First-principles data

We ran r²SCAN on Al8 Fe1 Y2 (P4/mmm) and found that its states at the Fermi level is 0.29 per eV per atom. When La1 Mg1 N3 (P-1) is calculated with r²SCAN, the states at the Fermi level is 0.19 per eV per atom.